## Y2AuSi (P21/m)
r²SCAN results
E_hull: 43 meV atom⁻¹
cohesive energy: 4.97 eV/atom
total density of states (TDOS) at EF: 0.75 per eV per atom
unrenormalised electronic heat capacity coefficient: 7.08 mJ/(mol K²)
mass per unit volume: 7.15 g/cm3
energy of formation including the spin-orbit interaction: -0.909 eV/atom